Task: estimate the r2SCAN meta-GGA result for YScCo2Ge2 (space group P-3m1).
Answer: volume 17.0 Å^3/atom

Task: estimate the r2SCAN+U result for CuFe2(P2O7)2 (space group P21/c).
Answer: compression modulus 62 GPa

Q: What does r2SCAN meta-GGA give for the (101) surface of CaNiGe (space group P4/nmm) (ending in Ge over Ni)?
A: The work function Φ is 4.09 eV.

Q: What does WC give for SC16 GaAs (space group Pa-3)?
A: The lowest Γ-point phonon frequency excluding acoustic modes (imaginary reported as negative) is 59.97 cm-1.